Simulation summary

compound	space group	case	method	remark	result
LuScO$_3$	P6$_3$cm	-	r2SCAN	-	longitudinal e$_{max}$ 0.60 C m⁻²; highest longitudinal piezoelectric charge constant d 2.5 pC/N; largest shear component of the piezoelectric strain tensor 2.3 pC/N; magnitude of the piezoelectric charge constant under hydrostatic pressure 1.5 pC/N; max. longitudinal piezo voltage constant g 14.2 mV m/N; square of the maximum thickness-mode electromechanical coupling factor 0.7 %
IrPd$_7$	Fm$\bar{3}$m	-	SevenNet-l3i5 (machine-learned potential)	-	lowest zone-centre optic mode frequency (negative when imaginary) 80.92 cm⁻¹
Sr$_3$Cu$_2$Zn$_2$As$_4$	P$\bar{3}$m1	+1.2% (0001) biaxial strain	SevenNet-l3i5 (machine-learned potential)	-	volume 23.2 Å^3/atom
HfSb	P4/nmm	-	PBEsol	-	formation energy per atom -0.52 eV per atom
C$_3$H$_{12}$GaN	R3m	at 2 GPa	HSEsol	-	calculated energy gap 6.61 eV
NbMnSi	Pnma	-	r²SCAN with spin–orbit coupling	-	spin magnetisation 0.58 T
Cs$_2$CdFe(CN)$_6$	Fm$\bar{3}$m	-	r2SCAN	-	E$_{hull}$ 12 meV atom⁻¹; E$_{coh}$ 5.29 eV per atom; density 3.19 g cm⁻³
Ba$_3$SnO	Imma	hole transport	r²SCAN with spin–orbit coupling	The undoped crystal's own electrons and holes change the coefficient by 10 μV/K or more up to 10¹⁹ per cm³ at 300 K, up to 10²⁰ at 600 K and up to 10²⁰ at 900 K, and the second set's often at heavier doping and lower temperature too. Those values hang on the gap, and on giving electrons and holes the same relaxation time. r2SCAN can close a real gap	maximum S²σ/τ at 300 K 5.3 ×10¹⁰ W/(m K² s); maximum S²σ/τ at 600 K 19 ×10¹⁰ W/(m K² s); maximum S²σ/τ at 900 K 39 ×10¹⁰ W/(m K² s)